Calculated properties

r2SCAN+rVV10 predicts that Cs2CeCu2Se4 (No. 12) has a unit-cell volume (Z = 2) of 497.7 Å³.
revPBE gives ordered Ge0.75Si0.25 (No. 115) a unit-cell volume of 95.95 Å³ and a number of atoms in the cell of 4.
GGA-PBE predicts that ZnSnO3 (C2/m) has a unit-cell volume of 255.8 Å³, a number of atoms in the cell of 20 and a volume per atom of 12.79 Å³.
optB88-vdW gives Zr6C2N (No. 162) a unit-cell volume of 152.1 Å³ and a number of formula units Z of 1.